Simulation summary

## Pt₂In₃Pb (No. 224), interstitial H (Hᵢ)
GGA-PBEsol results
binding energy of a single interstitial H atom: -0.45 eV
excess volume of the cell with one added H atom over the pristine cell: 4.5 Å³
change in total magnetic moment of the cell on adding one H atom: 0.00 μB

## Mn9Fe11Ge12 (Amm2), interstitial H
r2SCAN meta-GGA results
binding energy of a single interstitial H atom: -0.09 eV
excess volume of the cell with one added H atom over the pristine cell: 0.0 Å³
change in total magnetic moment of the cell on adding one H atom: -0.59 μB
decrease in total magnetic moment on adding one H atom: 0.59 μB

## Cd2GeSiP4 (I-4), interstitial H
r2SCAN meta-GGA results
binding energy of a single interstitial H atom: -1.60 eV
excess volume of the cell with one added H atom over the pristine cell: 7.0 Å³
change in total magnetic moment of the cell on adding one H atom: 1 μB

## LiMg₂Hf₉N₁₂ (No. 164), interstitial H (Hᵢ)
r2SCAN meta-GGA results
binding energy of a single interstitial H atom: -1.50 eV
excess volume of the cell with one added H atom over the pristine cell: 3.2 Å³
change in total magnetic moment of the cell on adding one H atom: 0.00 μB

## Ge13Sb13Te32 (P1), interstitial H
r2SCAN+rVV10 results
binding energy of a single interstitial H atom: -0.40 eV
excess volume of the cell with one added H atom over the pristine cell: 5.9 Å³
change in total magnetic moment of the cell on adding one H atom: 0.00 μB

## half-Heusler LiMgSb, interstitial H (Hᵢ)
r2SCAN+rVV10 results
binding energy of a single interstitial H atom: -1.81 eV
excess volume of the cell with one added H atom over the pristine cell: 7.3 Å³
change in total magnetic moment of the cell on adding one H atom: 0.00 μB